Computed values

* trigonal Cu₂CdSiO₄ (P-3m1): PBE volume of the conventional unit cell 99.27 Å³, number of atoms in the cell 8